compound	symmetry	method	result
triclinic SrNi2(PO4)2	No. 2	r2SCAN+U shifted to the HSE06 gap	index of refraction at 589 nm along a principal axis tilted 14° from b 1.73; 589 nm refractive index for polarization 10° off the c-axis 1.74; refractive index at 589 nm nearly normal to the bc plane 1.77
TlHg2InCl4	P1	r2SCAN+rVV10 shifted to the HSE06 gap	refractive index at 589 nm nearly normal to the ac plane 2.36; refractive index for 589 nm light polarised at an angle of 54° to the a-axis 2.66; 589 nm refractive index for polarization 27° off the c-axis 2.93
orthorhombic ordered Rb0.5Li0.5GdS2	No. 63	r2SCAN shifted to the HSE06 gap	RI at 589 nm (along a) 2.39; refractive index n along [010] at λ = 589 nm 2.32; refractive index for 589 nm light polarised parallel to the c-axis 2.36
trigonal CsInVBr6	No. 149	r2SCAN+U+rVV10 shifted to the HSE06 gap	n(E ⊥ c) at 589 nm 1.91; refractive index for 589 nm light polarised parallel to the c-axis 1.82
triclinic K4(O2)F6	No. 2	r2SCAN shifted to the HSE06 gap	refractive index for 589 nm light polarised at an angle of 57° to the a-axis 1.25; 589 nm refractive index for polarization 27° off the c-axis 2.26; refractive index for 589 nm light polarised at an angle of 39° to the a-axis 2.68
rhombohedral CdGaAsS	No. 160	r2SCAN shifted to the HSE06 gap	n(E ⊥ c) at 589 nm 3.20; refractive index for 589 nm light polarised parallel to the c-axis 3.06
monoclinic FrNa2Be6(BO3)5	No. 5	r2SCAN shifted to the HSE06 gap	refractive index for 589 nm light polarised at an angle of 25° to the a-axis 1.55; refractive index n along [010] at λ = 589 nm 1.56; 589 nm refractive index for polarization 38° off the c-axis 1.59
KLiFeBr4	I-4	r2SCAN+U+rVV10 shifted to the HSE06 gap	n(E ⊥ c) at 589 nm 1.74; refractive index for 589 nm light polarised parallel to the c-axis 1.66
monoclinic YInGa2S6	No. 15	r2SCAN shifted to the HSE06 gap	refractive index n along [010] at λ = 589 nm 2.58; refractive index for 589 nm light polarised at an angle of 25° to the a-axis 2.62; 589 nm refractive index for polarization 37° off the c-axis 2.66
LiMg4Os2H13	P63/mmc	r2SCAN shifted to the HSE06 gap	n(E ⊥ c) at 589 nm 2.13; refractive index for 589 nm light polarised parallel to the c-axis 2.08
monoclinic Na2TlRhO4	No. 10	r2SCAN shifted to the HSE06 gap	n(589 nm) for E ⊥ bc 2.16; refractive index n along [010] at λ = 589 nm 2.57; refractive index for 589 nm light polarised parallel to the c-axis 2.74
monoclinic Rb2Te5	No. 12	r2SCAN+rVV10 shifted to the HSE06 gap	refractive index at 589 nm nearly normal to the bc plane 2.19; refractive index n along [010] at λ = 589 nm 4.75; 589 nm refractive index for polarization 10° off the c-axis 4.95
monoclinic Li2Fe2NpO6	No. 12	r2SCAN+U shifted to the HSE06 gap	n(589 nm) for E ⊥ bc 2.11; refractive index for 589 nm light polarised parallel to the c-axis 2.52; refractive index n along [010] at λ = 589 nm 2.66
δ-erbium(III) sulfide	No. 11	r2SCAN shifted to the HSE06 gap	refractive index for 589 nm light polarised parallel to the c-axis 2.56; refractive index n along [010] at λ = 589 nm 2.58; n(589 nm) for E ⊥ bc 2.60
triclinic AgSeO3	No. 2	r2SCAN+rVV10 shifted to the HSE06 gap	refractive index for 589 nm light polarised at an angle of 20° to the a-axis 2.74; 589 nm refractive index for polarization 40° off the c-axis 4.75; index of refraction at 589 nm along a principal axis tilted 26° from b 7.84
orthorhombic Mn6O7F5	No. 38	r2SCAN+U shifted to the HSE06 gap	RI at 589 nm (along a) 2.29; refractive index n along [010] at λ = 589 nm 2.48; refractive index for 589 nm light polarised parallel to the c-axis 2.21
orthorhombic Mn2OCl2	No. 70	r2SCAN+U shifted to the HSE06 gap	RI at 589 nm (along a) 1.96; refractive index n along [010] at λ = 589 nm 1.98; refractive index for 589 nm light polarised parallel to the c-axis 1.96
monoclinic UO2(C2O4)·3H2O	No. 14	r2SCAN+rVV10 shifted to the HSE06 gap	refractive index n along [010] at λ = 589 nm 1.57; 589 nm refractive index for polarization 23° off the c-axis 1.61; refractive index for 589 nm light polarised at an angle of 44° to the a-axis 1.71
scheelite-type rubidium perrhenate	-	r2SCAN shifted to the HSE06 gap	n(E ⊥ c) at 589 nm 1.83; refractive index for 589 nm light polarised parallel to the c-axis 1.82
triclinic Bi3NbO7	No. 2	r2SCAN shifted to the HSE06 gap	589 nm refractive index for polarization 21° off the c-axis 2.47; index of refraction at 589 nm along a principal axis tilted 20° from b 2.51; refractive index for 589 nm light polarised at an angle of 24° to the a-axis 2.52
monoclinic Tl5AcSe4	No. 12	r2SCAN+rVV10 shifted to the HSE06 gap	refractive index at 589 nm nearly normal to the bc plane 3.68; refractive index n along [010] at λ = 589 nm 3.90; 589 nm refractive index for polarization 7° off the c-axis 3.95
monoclinic C2H7Cl2MnNO2	No. 15	r2SCAN+U+rVV10 shifted to the HSE06 gap	refractive index n for 589 nm light polarised normal to (001) 1.62; RI at 589 nm (along a) 1.64; refractive index n along [010] at λ = 589 nm 1.72
monoclinic NiTeI2	No. 11	r2SCAN+U+rVV10 shifted to the HSE06 gap	refractive index n along [010] at λ = 589 nm 2.75; refractive index for 589 nm light polarised at an angle of 10° to the a-axis 3.33; 589 nm refractive index for polarization 22° off the c-axis 4.02
NdSm3Cu2O8	P4mm	r2SCAN shifted to the HSE06 gap	n(E ⊥ c) at 589 nm 2.59; refractive index for 589 nm light polarised parallel to the c-axis 1.97